Simulation summary

Task: estimate the r2SCAN meta-GGA result for Cu2ZnGa2S5 (Cm) (+1.2% biaxial strain in the (010) plane).
Answer: effective mass of electrons 0.17 mₑ

Task: estimate the GGA-PBEsol result for RuAgF6 (No. 163) (10 GPa) (remark: doubtful: the gap is so narrow that the bands may be inverted).
Answer: effective mass of electrons 1.67 mₑ

Task: estimate the r2SCAN+rVV10 result for PF5 (No. 87).
Answer: effective mass of electrons 0.90 mₑ

Task: estimate the r2SCAN meta-GGA result for vimsite (CaB2O2(OH)4).
Answer: effective mass of electrons 0.57 mₑ

Q: What does r2SCAN+rVV10 give for Tl3VSe4 (No. 217)?
A: The effective mass of electrons is 2.00 mₑ.

Q: What does r2SCAN+rVV10 give for Sr8As5H (No. 82)?
A: The effective mass of electrons is 1.90 mₑ.

Task: estimate the GGA-PBEsol result for Cd4Mg3S6Se (No. 160).
Answer: effective mass of electrons 0.18 mₑ

Q: What does r2SCAN meta-GGA give for Na4PbSi2S6 (No. 5)?
A: The effective mass of electrons is 0.73 mₑ.

Task: estimate the r2SCAN+rVV10 result for TlPuS2 (No. 194).
Answer: effective mass of electrons 3.60 mₑ

Task: estimate the DFT-LDA result for PbSi5C6 (No. 25) (remark: doubtful).
Answer: effective mass of electrons 0.30 mₑ

Q: What does r2SCAN+rVV10 give for CuCrP2S6 (No. 14)?
A: The effective mass of electrons is 7.90 mₑ.

Measurements on SiO2 (amorphous) find an electron mass of 0.5 m_e (film, tunnelling effective mass, thermally grown thin oxide, Fowler-Nordheim tunnelling).
Task: estimate the GGA-PBEsol result for alpha-cristobalite SiO2 (No. 92).
Answer: effective mass of electrons 0.54 mₑ

Q: What does r2SCAN meta-GGA give for Mg2CdZnO4 (P4mm)?
A: The effective mass of electrons is 0.29 mₑ.

Task: estimate the r2SCAN meta-GGA result for HfTiCo2Bi2 (No. 6).
Answer: effective mass of electrons 1.70 mₑ

Task: estimate the GGA-PBEsol result for Pb4CdSTe4 (No. 166).
Answer: effective mass of electrons 0.17 mₑ

Q: What does r2SCAN+U give for Ni2MnF6 (P-31m)?
A: The effective mass of electrons is 4.60 mₑ.

Q: What does r2SCAN meta-GGA give for TlSr2ScO5 (Ima2)?
A: The effective mass of electrons is 0.55 mₑ.

Task: estimate the r2SCAN+rVV10 result for C11H9F3N4O2 (P-1).
Answer: effective mass of electrons 17.00 mₑ

Task: estimate the DFT-LDA result for MgGaF5 (No. 15).
Answer: effective mass of electrons 0.54 mₑ

Q: What does r2SCAN+rVV10 give for C11H8N4O7 (P-1)?
A: The effective mass of electrons is 8.50 mₑ.

Q: What does r2SCAN+rVV10 give for Si2As2O7 (No. 2)?
A: The effective mass of electrons is 1.80 mₑ.

Q: What does r2SCAN meta-GGA give for Cs2ZnOs(CN)6 (No. 225)?
A: The effective mass of electrons is 4.20 mₑ.

Task: estimate the GGA-PBEsol result for MgBeSn2As4 (I-4).
Answer: effective mass of electrons 0.06 mₑ

Task: estimate the GGA-PBEsol result for SrPdSb2O6 (No. 146) (remark: doubtful: two programs disagree under PBEsol).
Answer: effective mass of electrons 1.15 mₑ

Q: What does r2SCAN meta-GGA give for FrPH4 (Cmcm)?
A: The effective mass of electrons is 0.86 mₑ.

Task: estimate the mBJ result for B7N4P3 (No. 119).
Answer: effective mass of electrons 0.81 mₑ

Task: estimate the r2SCAN+U result for triple perovskite Ba3NiNb2O9.
Answer: effective mass of electrons 1.40 mₑ

Task: estimate the DFT-LDA result for Cu4In2Al2S6TeSe (No. 1).
Answer: effective mass of electrons 0.11 mₑ

Q: What does r2SCAN meta-GGA give for K3Li2AuF9 (No. 12)?
A: The effective mass of electrons is 4.80 mₑ.

Q: What does r2SCAN meta-GGA give for Sc2ZnTiO6 (No. 148) (remark: doubtful)?
A: The effective mass of electrons is 1.81 mₑ.

Task: estimate the GGA-PBEsol result for Hg2InAlBr4 (Cm) (remark: doubtful).
Answer: effective mass of electrons 0.49 mₑ

Q: What does r2SCAN meta-GGA give for Ca2ZrSnO6 (No. 146)?
A: The effective mass of electrons is 0.81 mₑ.